DFT (r2SCAN) predicts that SrCaPdPt (space group Amm2, no. 38) has an intraband plasma frequency of 1.41 eV, an rms Fermi velocity ⟨v_F²⟩^(1/2) of 3.12 ×10⁵ m/s, a bulk resistivity × electron mean free path of 95.5 ×10⁻¹⁶ Ω m², a ħω_p,min of 1.05 eV, a maximum plasma energy ħω_p of 1.89 eV and a ρλ product along the best axis of 55.9 ×10⁻¹⁶ Ω m².

DFT (r2SCAN) gives Y2Sc2Ga2O (space group I4/mmm, no. 139) an intraband plasma frequency of 1.48 eV, an rms Fermi velocity ⟨v_F²⟩^(1/2) of 2.93 ×10⁵ m/s, a bulk resistivity × electron mean free path of 80.5 ×10⁻¹⁶ Ω m², a ħω_p,min of 1.25 eV, a maximum plasma energy ħω_p of 1.84 eV and a ρλ product along the best axis of 65.3 ×10⁻¹⁶ Ω m².

DFT (r2SCAN) predicts that GdPdHg (space group P-62m, no. 189) has an intraband plasma frequency of 3.58 eV, an rms Fermi velocity ⟨v_F²⟩^(1/2) of 4.14 ×10⁵ m/s, a bulk resistivity × electron mean free path of 17.2 ×10⁻¹⁶ Ω m², a ħω_p,min of 3.36 eV, a maximum plasma energy ħω_p of 3.98 eV and a ρλ product along the best axis of 14.1 ×10⁻¹⁶ Ω m².

DFT (r2SCAN) predicts that MgGaAl4 (space group Cmmm, no. 65) has an intraband plasma frequency of 9.65 eV, an rms Fermi velocity ⟨v_F²⟩^(1/2) of 13.1 ×10⁵ m/s, a bulk resistivity × electron mean free path of 7.24 ×10⁻¹⁶ Ω m², a ħω_p,min of 9.05 eV, a maximum plasma energy ħω_p of 10.07 eV and a ρλ product along the best axis of 6.85 ×10⁻¹⁶ Ω m².

DFT (r2SCAN) gives TiCr6P4 (space group P-6m2, no. 187) an intraband plasma frequency of 0.82 eV, an rms Fermi velocity ⟨v_F²⟩^(1/2) of 0.97 ×10⁵ m/s, a bulk resistivity × electron mean free path of 77.0 ×10⁻¹⁶ Ω m², a ħω_p,min of 0.71 eV, a maximum plasma energy ħω_p of 0.87 eV and a ρλ product along the best axis of 71.7 ×10⁻¹⁶ Ω m².

DFT (r2SCAN) gives ordered Hf2Se2.5S0.5 (space group C2/m, no. 12) an intraband plasma frequency of 2.73 eV, an rms Fermi velocity ⟨v_F²⟩^(1/2) of 5.44 ×10⁵ m/s, a bulk resistivity × electron mean free path of 38.2 ×10⁻¹⁶ Ω m², a ħω_p,min of 0.99 eV, a maximum plasma energy ħω_p of 3.99 eV and a ρλ product along the best axis of 19.1 ×10⁻¹⁶ Ω m².

DFT (r2SCAN) predicts that Ho (space group R-3m) has an intraband plasma frequency of 3.00 eV, an rms Fermi velocity ⟨v_F²⟩^(1/2) of 3.86 ×10⁵ m/s, a bulk resistivity × electron mean free path of 21.8 ×10⁻¹⁶ Ω m², a ħω_p,min of 1.72 eV, a maximum plasma energy ħω_p of 3.46 eV and a ρλ product along the best axis of 16.5 ×10⁻¹⁶ Ω m².

DFT (r2SCAN) predicts that V2Ni6Cu (space group P4_2/mnm, no. 136) has an intraband plasma frequency of 2.46 eV, an rms Fermi velocity ⟨v_F²⟩^(1/2) of 1.72 ×10⁵ m/s, a bulk resistivity × electron mean free path of 15.0 ×10⁻¹⁶ Ω m², a ħω_p,min of 2.35 eV, a maximum plasma energy ħω_p of 2.67 eV and a ρλ product along the best axis of 11.4 ×10⁻¹⁶ Ω m².

DFT (r2SCAN) gives TiNiSi-type MnCoSi an intraband plasma frequency of 2.99 eV, an rms Fermi velocity ⟨v_F²⟩^(1/2) of 4.29 ×10⁵ m/s, a bulk resistivity × electron mean free path of 29.2 ×10⁻¹⁶ Ω m², a ħω_p,min of 2.79 eV, a maximum plasma energy ħω_p of 3.13 eV and a ρλ product along the best axis of 26.2 ×10⁻¹⁶ Ω m².

DFT (r2SCAN) gives YCoSn3 (space group I4mm, no. 107) an intraband plasma frequency of 2.99 eV, an rms Fermi velocity ⟨v_F²⟩^(1/2) of 4.82 ×10⁵ m/s, a bulk resistivity × electron mean free path of 29.0 ×10⁻¹⁶ Ω m², a ħω_p,min of 2.67 eV, a maximum plasma energy ħω_p of 3.14 eV and a ρλ product along the best axis of 28.7 ×10⁻¹⁶ Ω m².

DFT (r2SCAN) predicts that Nb2B (space group I4/mcm) has an intraband plasma frequency of 4.48 eV, an rms Fermi velocity ⟨v_F²⟩^(1/2) of 4.38 ×10⁵ m/s, a bulk resistivity × electron mean free path of 11.6 ×10⁻¹⁶ Ω m², a ħω_p,min of 4.04 eV, a maximum plasma energy ħω_p of 5.25 eV and a ρλ product along the best axis of 8.02 ×10⁻¹⁶ Ω m².

DFT (r2SCAN) predicts that YRhGa2 (space group Cmcm, no. 63) has an intraband plasma frequency of 4.77 eV, an rms Fermi velocity ⟨v_F²⟩^(1/2) of 4.99 ×10⁵ m/s, a bulk resistivity × electron mean free path of 11.8 ×10⁻¹⁶ Ω m², a ħω_p,min of 4.45 eV, a maximum plasma energy ħω_p of 5.26 eV and a ρλ product along the best axis of 10.3 ×10⁻¹⁶ Ω m².